DFT results

InAlAs2 in P-6m2, No. 187
functional: PET-OMat-S (machine-learned potential)
volume of the unit cell: 102.4 Å³
number of formula units Z: 1

Si2GeO6 in C2, No. 5
functional: PBE
volume of the unit cell: 246.4 Å³
number of formula units Z: 2

RuIr in P4/mmm, No. 123
functional: PBE
volume of the unit cell (Z = 1): 28.15 Å³

CrOs3Al2 in Cmmm, No. 65
functional: SevenNet-0 (machine-learned potential)
volume of the unit cell (12 atoms): 162.1 Å³

NiRhAl2 in P4/mmm
functional: PBEsol
volume of the unit cell (Z = 1): 49.93 Å³
volume per atom: 12.48 Å³

alpha-V2O5 in Pmmn
functional: optPBE-vdW
volume of the unit cell (Z = 2): 185.0 Å³
volume per atom: 13.21 Å³

PdAu6Al in Amm2, No. 38
functional: r²SCAN
volume of the unit cell (16 atoms): 268.8 Å³

LaPb2NbO6 in Amm2, No. 38
functional: PBEsol
volume of the unit cell: 351.1 Å³
number of atoms in the cell: 20
volume per atom: 17.55 Å³

rhombohedral rubidium germanium iodide
functional: r²SCAN+rVV10
volume of the unit cell (hexagonal axes): 618.6 Å³
number of atoms in the cell: 15
volume per atom: 41.24 Å³

Dy3Rh2Ga9 in Immm
functional: r²SCAN
volume of the unit cell (Z = 2): 489.7 Å³
volume per atom: 17.49 Å³

double perovskite La2CrFeO6 in P21/c, No. 14
functional: PBE+U
volume of the unit cell (20 atoms): 248.2 Å³

NaAgH2F4 in C2/m
functional: PBEsol
volume of the unit cell: 205.9 Å³
number of formula units Z: 2

LaSnTe3 in P-31m, No. 162
functional: rev-vdW-DF2
volume of the unit cell: 379.4 Å³
number of formula units Z: 2

KNaPdS2 in Cmc21, No. 36
functional: r²SCAN
volume of the unit cell: 446.6 Å³
number of formula units Z: 4

Ti3C2 in R-3c, No. 167
functional: PBEsol
volume of the unit cell (hexagonal axes): 350.5 Å³
number of atoms in the cell: 30

ordered In0.6Ga0.4Sb0.2As0.8 in Cm, No. 8
functional: r²SCAN
volume of the unit cell (20 atoms): 545.4 Å³

cubic potassium cadmium fluoride
functional: HSE06
volume of the unit cell: 86.82 Å³
number of atoms in the cell: 5

Hf2RuPt in Pmmm, No. 47
functional: r²SCAN
volume of the unit cell: 69.81 Å³
number of formula units Z: 1

CrAs2 in P63/mmc
functional: LDA
volume of the unit cell (6 atoms): 98.56 Å³

Bi2Sb2Se3 in R-3m, No. 166
functional: r²SCAN+D3(BJ)
volume of the unit cell (hexagonal axes): 623.2 Å³
number of formula units Z: 3
volume per atom: 29.68 Å³

Hf2TiMo9 in Immm, No. 71
functional: HSE06
volume of the unit cell (24 atoms): 389.0 Å³

K3NaSn3Se8 in P4/nbm, No. 125
functional: r²SCAN+rVV10
volume of the unit cell (Z = 2): 899.7 Å³

Tl2Hf2O5 in P-1, No. 2
functional: r²SCAN
volume of the unit cell: 297.4 Å³
number of atoms in the cell: 18

Nb2Pb in I4/mmm
functional: r²SCAN+SOC
volume of the unit cell: 118.9 Å³
number of formula units Z: 2
volume per atom: 19.81 Å³